Calculated properties

Calculations on the (101) surface of Sc4TiIn5 (P4/mmm, No. 123) (9.3 Å slab) with r2SCAN (remark: doubtful) yield a spin polarization near EF of 35.84 %.

With rVV10, we obtain for Ti2Cu3Ga (P4/mmm, No. 123) a spin polarization near EF of 2.30 % and a largest atomic spin magnetic moment of 0.376 μB.

With rev-vdW-DF2, we obtain for vanadium ditelluride (P6_3mc, No. 186) a spin polarization near EF of -1.21 % and a largest atomic spin magnetic moment of 0.782 μB.

With PBEsol, we obtain for BaSrFe2O6 (P4/mmm) (+6.75% shear strain between [001] and [100]) (remark: doubtful) a spin polarization near EF of -26.33 %.

Calculations on LaTi2GaC (P4/mmm, No. 123) with SCAN+rVV10 yield a spin polarization near EF of 27.40 % and a largest atomic spin magnetic moment of 0.583 μB.

With HSE06, we obtain for FePdS2 (P-6m2, No. 187) (at 8 GPa) (remark: doubtful) a spin polarization near EF of 57.04 % and a largest atomic spin magnetic moment of 2.904 μB.

With LDA, we obtain for Ta2WVS8 (P-6m2, No. 187) a spin polarization near EF of -2.34 % and a largest atomic spin magnetic moment of 0.523 μB.

Calculations on a tantalum dopant on a manganese site in CuAu-I-type PtMn (1 of 16 replaced) with PBEsol yield a spin polarization near EF of -5.57 %, a net spin magnetization integrated over the cell of 4.067 μB and a largest atomic spin magnetic moment of 3.585 μB.

Calculations on Lu3TiO (P4/mmm, No. 123) (constrained to the Gd3TiO lattice) with PBEsol yield a spin polarization near EF of 2.18 %.

With r2SCAN, we obtain for CaLa2RhO6 (R-3, No. 148) ((0001) plane strained biaxially by -2.25%, remaining dimensions unchanged) a spin polarization near EF of -99.55 %, a largest atomic spin magnetic moment of 0.565 μB and an avg. in-plane stress (+ = tension) of -8.394 GPa.

Calculations on Eu2Rh2Al8SiGe3 (I4mm, No. 107) (at 8 GPa) with r2SCAN (remark: doubtful) yield a spin polarization near EF of 56.16 %.

Calculations on Au2CrO2 (P-3m1, No. 164) (-1% biaxial strain parallel to (0001)) with AM05 yield a spin polarization near EF of 85.63 % and a largest atomic spin magnetic moment of 2.157 μB.

Calculations on FeNi2GeO6 (R3, No. 146) with HSE06 yield a spin polarization near EF of 100 % and a largest atomic spin magnetic moment of 4.132 μB.